DFT (r2SCAN) predicts that Fe14IrZn (space group Cmmm) has a unit cell volume (32 atoms) of 386.6 Å³. rigid-ion Morse (force field) gives ordered Sn0.75Ge0.25O2 (space group C222, #21) a unit cell volume (24 atoms) of 298.2 Å³.